Calculated properties

Task: estimate the r²SCAN result for intermetallic Y6IrCu2 (space group Immm, orthorhombic).
Answer: convex hull distance ΔE_hull 53 meV/atom, cohesive energy per atom 4.72 eV/atom, electronic density of states at the Fermi level N(E_F) 0.83 per eV per atom, band value of the electronic specific heat coefficient 17.64 mJ/(mol K²), density ρ 6.43 g/cm^3 and heat of formation with spin-orbit effects included -0.318 eV/atom

Q: What does r²SCAN give for chromium neptunium sulfide (CrNp8S17) (space group C2/m, monoclinic)?
A: The convex hull distance ΔE_hull is 2 meV/atom, the cohesive energy per atom is 5.24 eV/atom, the electronic density of states at the Fermi level N(E_F) is 0.11 per eV per atom, the band value of the electronic specific heat coefficient is 6.8 mJ/(mol K²) and the density ρ is 7.20 g/cm^3.

Task: estimate the r²SCAN result for Ca3Ni4Al4 (space group I-43m).
Answer: convex hull distance ΔE_hull 66 meV/atom, cohesive energy per atom 3.99 eV/atom, electronic density of states at the Fermi level N(E_F) 0.42 per eV per atom, band value of the electronic specific heat coefficient 10.8 mJ/(mol K²) and density ρ 3.84 g/cm^3

Q: What does r2SCAN+rVV10 give for silver bismuth telluride (Ag2BiTe3) (space group Cmcm, orthorhombic)?
A: The convex hull distance ΔE_hull is 81 meV/atom, the cohesive energy per atom is 2.80 eV/atom, the electronic density of states at the Fermi level N(E_F) is 0.52 per eV per atom, the band value of the electronic specific heat coefficient is 7.38 mJ/(mol K²), the density ρ is 8.11 g/cm^3 and the heat of formation with spin-orbit effects included is -0.050 eV/atom.

Q: What does r²SCAN give for Sr3Zn4Sn4 (space group Immm)?
A: The convex hull distance ΔE_hull is 21 meV/atom, the cohesive energy per atom is 2.71 eV/atom, the electronic density of states at the Fermi level N(E_F) is 0.26 per eV per atom, the band value of the electronic specific heat coefficient is 6.8 mJ/(mol K²), the density ρ is 5.70 g/cm^3 and the heat of formation with spin-orbit effects included is -0.501 eV/atom.

Task: estimate the r²SCAN result for zirconium tantalum boride (Zr2TaB6) (space group P6/mmm, hexagonal).
Answer: convex hull distance ΔE_hull 13 meV/atom, cohesive energy per atom 7.22 eV/atom, electronic density of states at the Fermi level N(E_F) 0.20 per eV per atom, band value of the electronic specific heat coefficient 4.23 mJ/(mol K²), density ρ 8.03 g/cm^3 and heat of formation with spin-orbit effects included -0.941 eV/atom

Task: estimate the r2SCAN+rVV10 result for manganese niobium telluride (MnNb3Te6) (space group P6322, hexagonal).
Answer: convex hull distance ΔE_hull 10 meV/atom, cohesive energy per atom 4.44 eV/atom, electronic density of states at the Fermi level N(E_F) 0.45 per eV per atom, band value of the electronic specific heat coefficient 10.5 mJ/(mol K²), density ρ 7.20 g/cm^3 and heat of formation with spin-orbit effects included -0.551 eV/atom

Experimentally, IrO4Sr2 (I41/acd) has a Sommerfeld coefficient of 7 mJ/(mol K²) (single crystal, fit of C(T) over 10-50 K, specific heat).
Q: What does r²SCAN give for Ruddlesden-Popper IrO4Sr2?
A: The convex hull distance ΔE_hull is 7 meV/atom, the cohesive energy per atom is 5.35 eV/atom, the electronic density of states at the Fermi level N(E_F) is 0.33 per eV per atom, the band value of the electronic specific heat coefficient is 5.46 mJ/(mol K²), the density ρ is 7.38 g/cm^3 and the heat of formation with spin-orbit effects included is -2.215 eV/atom.